First-principles data

Formula & Symmetry & System & Functional & Result \\
\hline
Zn2ZrO4 & #74 & - & DFT-r2SCAN & lowest optical phonon at the zone centre (negative if imaginary) 44.87 cm⁻¹ \\
EuCrAmSnO6 & #216 & - & r2SCAN+U & nearest neighbours (Cr–O) 1.95 Å; nearest neighbours (Sn–O) 2.01 Å; nearest neighbours (Am–O) 2.80 Å; nearest neighbours (Eu–O) 2.80 Å \\
Ti3CrB4 & #166 & - & DFT-r2SCAN & density of states within about 0.2 eV of the Fermi level 0.394 states/eV per atom \\
HfMn6GaSn5 & P-6m2 & - & DFT-r2SCAN & net magnetic moment 0.0 μB per atom \\
rhombohedral Ca2Pt3O8 (0001) grown on rhombohedral RbHoO2 (0001) & - & - & r2SCAN+rVV10 & work of separation 0.999 J/m²; shortest distance across 2.31 Å; interface dipole 3.26 eV \\
ScC2 & #12 & - & DFT-PBEsol & volume 11 Å³ per atom \\
ordered WFe3Si0.5Ge1.5 & #107 & -1.2% isotropic strain within the (001) plane & MVS & theoretical band gap 0.0 eV \\
Mn5Co6As & Immm & - & r2SCAN+SOC & spin magnetisation 1.85 T \\
barium cadmium tantalate & #164 & Ni substituting for Ta (NiTa) & r2SCAN with HSE06 band edges & transition level below conduction band (+2/+1) 4.97 eV; transition level above valence band (+1/-1) 1.20 eV; transition level below conduction band (+1/-1) 3.90 eV; transition level above valence band (-1/-2) 2.51 eV; transition level below conduction band (-1/-2) 2.59 eV \\
P-3m1 ZrS2(0001) on C2/c ZnSiO3(110) & - & - & r2SCAN+rVV10 with HSE06 band edges & valence offset (film less substrate) 2.32 eV; conduction offset (film less substrate) -1.56 eV \\
YMg10Ag2 & #69 & (001) surface plane, top layer a half layer of Mg, then 2 Mg and 2 Mg & DFT-r2SCAN & tensile surface stress averaged over directions 0.1 N/m \\
AlAsO4 & P2/c & - & DFT-HSE06 & theoretical band gap 4.7 eV \\